DFT results

A (110)-cut slab of MoP (molybdenum phosphide) (about 8 Å thick) was studied in PBEsol+DMFT, where its electronic heat capacity coefficient γ equals 4.448 mJ/(mol K²). LaHfO2N (lanthanum hafnium oxynitride) in Pnma, No. 62 was studied in PBEsol, harmonic, at constant volume, where its harmonic heat capacity at 298 K by PBEsol equals 102.0 J/(mol K). Pr2Cd3Sb4 in Pc, No. 7 was studied in a learned potential, harmonic, on a structure that the potential relaxed and DFT didn't, where its ratio of the lowest phonon gap's upper edge to its lower (1 if there is no gap) by a learned potential equals 1.1, its zero-point energy by a learned potential equals 19.5 meV per atom and its vibrational entropy at 298 K by a learned potential equals 409.5 J/(mol K). tavorite lithium nickel fluorosulfate (LiNi(SO4)F) was studied in r2SCAN+U, where its isochoric heat capacity (50 K) equals 19.2 J/(mol K), its isochoric heat capacity (100 K) equals 56.0 J/(mol K), its isochoric heat capacity (200 K) equals 107.2 J/(mol K), its isochoric heat capacity (298 K) equals 136.0 J/(mol K), its isochoric heat capacity (600 K) equals 175.2 J/(mol K) and its isochoric heat capacity (1000 K) equals 189.6 J/(mol K). ScNiAs in F-43m, No. 216 was studied in r2SCAN, harmonic, at constant volume, where its harmonic heat capacity at 298 K by r2SCAN equals 69.0 J/(mol K). LaMnNP in P4/nmm, No. 129 (-1.5% biaxial strain in the (001) plane) was studied in PBEsol+DMFT, where its electronic heat capacity coefficient γ equals 27.888 mJ/(mol K²). Nb2Ru3Al in Cmmm, No. 65 was studied in r²SCAN, where its energy above hull equals 86 meV/atom, its cohesive energy equals 6.41 eV/atom, its states at Fermi level equals 0.51 per eV per atom, its unenhanced Sommerfeld coefficient equals 7.14 mJ/(mol K²) and its density equals 9.55 g/cm³. MoMnRh6 in P4/mmm, No. 123 was studied in r²SCAN, where its energy above hull equals 0.0 meV/atom, its cohesive energy equals 5.45 eV/atom, its states at Fermi level equals 0.66 per eV per atom, its unenhanced Sommerfeld coefficient equals 12.56 mJ/(mol K²) and its density equals 11.48 g/cm³. Within PBEsol+DMFT, TaPd5Zn4 in P4/mmm, No. 123 is found to have an electronic heat capacity coefficient γ of 7.29 mJ/(mol K²). Li4Mn3NbS8 in R-3m was studied in r²SCAN, where its energy above hull equals 35 meV/atom, its cohesive energy equals 4.10 eV/atom, its states at Fermi level equals 0.28 per eV per atom, its unenhanced Sommerfeld coefficient equals 10.6 mJ/(mol K²) and its density equals 3.33 g/cm³. Hg2CdSe2S in Cmc21 was studied in r2SCAN+rVV10, where its vibrational entropy (50 K) equals 73.8 J/(mol K), its vibrational entropy (100 K) equals 136.8 J/(mol K), its vibrational entropy (200 K) equals 223.8 J/(mol K), its vibrational entropy (298 K) equals 279.6 J/(mol K), its vibrational entropy (600 K) equals 382.2 J/(mol K) and its vibrational entropy (1000 K) equals 457.8 J/(mol K). HfTi2Ni2Pd2As4 in Pm was studied in r²SCAN, where its energy above hull equals 36 meV/atom, its cohesive energy equals 4.82 eV/atom, its states at Fermi level equals 0.13 per eV per atom, its unenhanced Sommerfeld coefficient equals 3.3 mJ/(mol K²), its density equals 8.48 g/cm³ and its formation energy with spin-orbit coupling equals -0.754 eV/atom.